First-principles data

Formula & Space group & Functional & Remark & Result \\
\hline
cobaltous oxide (CoO) & I-4m2 & SevenNet-0 (machine-learned potential) & doubtful & cell volume V (4 atoms) 48.56 Å³ \\
indium metal (In) & Pm-3m & r²SCAN+D4 & - & volume of the unit cell 27.88 Å³; number of atoms in the cell 1; volume per atom 27.88 Å³ \\
fcc elemental tantalum & - & GGA-PBE & - & volume of the conventional unit cell (4 atoms) 75.32 Å³ \\
In4NSb3 & R3m & HSE & - & volume of the conventional unit cell (hexagonal axes, Z = 3) 717.2 Å³ \\
yttrium hexaboride (YB$_{6}$) & Pm-3m & GGA-PBEsol & - & unit cell volume 67.73 Å³; number of atoms in the cell 7 \\
MgHfTiAg & Cmm2 & GGA-PBEsol & - & cell volume V 150.8 Å³; number of atoms in the cell 8 \\
YZn$_{2}$Al$_{2}$ & P4/nmm & r²SCAN & - & volume of the conventional unit cell (Z = 2) 182.4 Å³ \\
TaRu & Cmmm & GGA-PBEsol & - & unit cell volume (Z = 4) 123.9 Å³ \\
Fe$_{2}$Pd$_{8}$Ge & C2/m & r²SCAN & - & volume of the conventional unit cell (Z = 2) 320.5 Å³ \\
Heusler Rh$_{2}$MnSn & - & r²SCAN & - & volume of the conventional unit cell (16 atoms) 245.1 Å³; volume per atom 15.32 Å³ \\
ordered NaIn$_{2}$I$_{1.5}$Cl$_{1.5}$ & C2 & r²SCAN & - & unit cell volume 787.0 Å³; number of atoms in the cell 24; volume per atom 32.79 Å³ \\
BAlN$_{2}$ & P-6m2 & SevenNet-l3i5+D3(BJ) (machine-learned potential) & - & cell volume (4 atoms) 40.44 Å³ \\